Simulation summary

We ran r2SCAN on the (110) facet of Nb₂B₃ (Cmcm) (top layer Nb, then Nb and B) and found that its specific surface energy is 3.65 J/m^2.
When ZrPr₂S₅ (Pnma) is calculated with r2SCAN (remark: without LO-TO splitting), the highest Γ-point phonon frequency is 337 cm⁻¹.
When Al2BiAs (I-42d) is calculated with r2SCAN+rVV10, the high-frequency edge of the phonon DOS is 366 cm⁻¹, the mean vibrational frequency is 204 cm⁻¹, the equivalent Debye temperature for the first phonon frequency moment is 391 K, the max. phononic bandgap width is 90 cm⁻¹, the zero-point energy is 37.9 meV atom⁻¹ and the c_v at 298 K is 0.267 J/(g K).
When hole carriers in dilithium oxide (Fm3̄m) is calculated with r2SCAN + SOC, the Seebeck coefficient (1e+18 cm⁻³ doping, 600 K) is 829 μV/K, the Seebeck coefficient (1e+19 cm⁻³ doping, 600 K) is 631 μV/K, the Seebeck coefficient (1e+20 cm⁻³ doping, 600 K) is 433 μV/K and the Seebeck coefficient (1e+21 cm⁻³ doping, 600 K) is 240 μV/K.
We ran HSE06 on Pt₄Hf (I4/m) and found that its ΔE_f is -0.87 eV per atom.
When Pt₉FeTi₂ (P4/mmm) is calculated with r2SCAN, the magnetization M is 0.00 Bohr magnetons per atom.
When strontium zincate (R3̄m) (biaxially strained by +2% in the (101̄0) plane) is calculated with r2SCAN, the average electron effective mass is 0.52 mₑ.
When CaGe₂NbO₇ (C2) is calculated with r2SCAN, the VBM offset between the two spin channels is 3.65 eV and the energy separation between the spin-up and spin-down conduction band minima is 0.36 eV.
When Co₇₇Y₂₃ amorphous alloy is calculated with r2SCAN (remark: a learned potential made the glass), the c_v (harmonic, 500 K) is 0.371 J/(g K) and the c_v (harmonic, 600 K) is 0.373 J/(g K).
We ran PBEsol on palladium(II) metaarsenate (P3̄1m) (biaxially strained by -1% in the (101̄0) plane) and found that its DOS within ~0.2 eV of E_F is 0.434 states/eV per atom, its elastic strain energy is 1.697 meV atom⁻¹ and its average in-plane stress (σ_xx + σ_yy)/2 (tensile > 0) is -2.440 GPa.
We ran r2SCAN+U on Cr₃TiP₆O₂₄ (P1) and found that its magnetization M is 0.12 Bohr magnetons per atom.
We ran r2SCAN on InMnY₃S₇ (P6₃) (300 K) and found that its phonon thermal conductivity (κ_ph) is 1.2 W/(m·K), its κ_L (isotopically pure) is 1.2 W/(m·K), its phonon thermal conductivity for a grain size of 100 nm is 0.97 W/(m·K), its lattice thermal diffusivity α_L is 0.69 mm²/s, its C_V/V is 1.76 MJ/(m³ K) and its heat-capacity-weighted relative anharmonic linewidth (% of phonon frequency) is 3.1.
When Ru₃LiO₈ (P2₁/c) is calculated with r2SCAN, the average partial charge on lithium by Bader partitioning is 0.91 e, the average partial charge on ruthenium by Bader partitioning is 2.15 e and the average partial charge on oxygen by Bader partitioning is -0.92 e.
We ran r2SCAN on rubidium polyphosphate (P2₁/c) and found that its theoretical bandgap energy is 6.06 eV.
We ran r2SCAN shifted to the HSE06 gap on calcium metagermanate (C2/c) and found that its threshold energy for direct absorption of 1 per micrometer is 5.19 eV, its theoretical absorption onset energy minus bandgap is 0.24 eV, its threshold energy for direct absorption of 10 per micrometer is 6.20 eV, its direct absorption coefficient at 589 nm is 0.00 per μm and its ideal solar conversion efficiency of a 0.5 micron thick PV cell without phonon-assisted absorption is 0.0 %.
We ran r2SCAN + SOC on CdZnSe2 (P-4m2) and found that its valence-band split-off energy is 0.36 eV, its VB spin splitting is 0.00 meV and its spin splitting of the conduction band is 0.00 meV.
When Pt₉Ti₂Mg (P4/mmm) is calculated with r2SCAN, the bulk modulus B is 239 GPa.
We ran r2SCAN+D3(BJ) on an ultrathin sheet of Re₂SSeTe₂ (P1̄) (1-layer slab) and found that its mean nearest-neighbour distance is 2.480 Å, its thickness t measured between outermost atomic centres is 3.450 Å, its lattice constant a is 6.774 Å and its lattice constant b is 6.986 Å.
We ran r2SCAN on RuLa₃ (Pnma) (remark: without LO-TO splitting) and found that its highest Γ-point phonon frequency is 143 cm⁻¹.
When Heusler SnNi₂V is calculated with PBEsol+SOC, the DOS within ~0.2 eV of E_F is 1.227 states/eV per atom, the largest single-site spin moment (m_max) is 0.660 μ_B and the maximum magnitude of the site-projected orbital moment is 0.005 μ_B.
When Sn₂Zn₂Sr (P4/nmm) is calculated with r2SCAN, the average partial charge on strontium by Bader partitioning is 1.41 e, the average partial charge on zinc by Bader partitioning is -0.11 e and the average partial charge on tin by Bader partitioning is -0.59 e.
We ran r2SCAN+rVV10 on Zr₂InN (0001) deposited on Li₃N (112̄0) (remark: this method failed a lab check: work of separation) and found that its work of separation per unit area is 2.85 J/m^2.
We ran r2SCAN+rVV10 with HSE06 band edges on the Hf (0001)–ML MoTe₂ interface (remark: this method failed a lab check: a barrier's change between two contacts, against spectra) and found that its Schottky barrier height for electrons is 0.622 eV and its Schottky barrier height for holes is 0.754 eV.
When Sc4HfZr3 (C2/m) is calculated with r2SCAN, the theoretical band gap with SOC is 0.00 eV.